- La2Pt3Si (space group Pmm2): DFT-PBEsol wavenumber of the lowest-lying optical phonon at the Brillouin zone centre (negative if imaginary) 59.41 cm-1, e-ph coupling constant 0.614, 300 K electron mean free path 3.784 nm
- Ti5TaCo4 (space group P4/mmm): DFT (r2SCAN) bulk modulus K 158 GPa
- Sr3Mn2NbO9 (space group P-3m1): r2SCAN+U (remark: without LO-TO splitting) highest phonon wavenumber at q = 0 (without LO–TO splitting) 843 cm-1
- BiIn2GaS6 (space group P2_1/m), Pb substitutional on Bi (Pb(Bi)): hybrid DFT (HSE06) E(3+/+) - E_VBM 0.59 eV, E_CBM - E(3+/+) 2.13 eV, E(+/-) - E_VBM 0.60 eV, E_CBM - E(+/-) 2.12 eV
- CuZn4 (space group I4/m): DFT (r2SCAN) mean Bader charge on copper atoms -0.19 e, mean Bader charge on zinc atoms 0.05 e
- alpha-Mg3Bi2 (space group P-3m1), interstitial Mg, in the growth that favours it most: r2SCAN+rVV10 with HSE06 band edges (remark: further charges may be stable) E_f(q = +2, EF = E_VBM) 0.40 eV, E_f(q = +1, EF = E_VBM) 0.63 eV, E_f(q = 0, EF = E_VBM) 0.87 eV
- CdI2-type VI2, uniaxial ε_[1-100] = +3%, ε⊥ = 0: DFT (LDA) wavenumber of the lowest-lying optical phonon at the Brillouin zone centre (negative if imaginary) 93.68 cm-1
- Nb4FeC2 (space group Cmcm): DFT (r2SCAN) partial DOS of Nb 4d states at EF per eV and Nb atom 0.49, partial DOS of Fe 3d states at EF per eV and Fe atom 0.71, partial DOS of C 2p states at EF per eV and C atom 0.086
- Ca2Pd3AuSb4 (space group P-4m2): DFT (r2SCAN) bare Drude plasma energy 4.00 eV, smallest principal value of unscreened ħω_p 3.49 eV, first (lowest) plasmon energy 13.25 eV, −ε′/ε″ (633 nm) 0.37, solar absorptivity of the opaque material 42 %, VLT (10 nm film) 47 %
- RbK2Co3F9 (space group P1): PBE+U lattice parameter along the a axis 5.923 Å, b-axis lattice constant 5.925 Å, c 14.59 Å
- MoFe2ZnN (space group P4/mmm): DFT (r2SCAN) cell volume per atom 11.9 Å3/atom
- Y2Ir5Ga4 (space group Fmmm): DFT (r2SCAN) partial DOS of Y 4d states at EF per eV and Y atom 0.49, partial DOS of Ir 5d states at EF per eV and Ir atom 0.56, partial DOS of Ga 4s states at EF per eV and Ga atom 0.036, partial DOS of Ga 4p states at EF per eV and Ga atom 0.28
- LaCuIn (space group P-62m): DFT (r2SCAN) ρ (I ∥ a) at 300 K 93 micro-ohm cm, ρ (I ∥ c) at 300 K 54 micro-ohm cm
- BaSr2MgO (space group P4/mmm): r2SCAN+rVV10 imaginary dielectric function ε2 (interband only) at 3 eV 6.6, imaginary dielectric function ε2 (interband only) at 5 eV 2.4
- Rb3AgMn2Br8 (space group P-3m1): r2SCAN+U+rVV10 shifted to the HSE06 gap direct absorption edge (α = 1 μm⁻¹) 4.28 eV, calculated blueshift of the absorption onset from the bandgap 0.60 eV, direct absorption edge (α = 10 μm⁻¹) 5.04 eV, coefficient of direct absorption for 589 nm light 0.00 per μm, theoretical maximum power conversion efficiency of a 0.5 μm thick solar cell from direct absorption 0.0 %
- FePt3 (space group I4/mmm): DFT (r2SCAN) bulk modulus K 243 GPa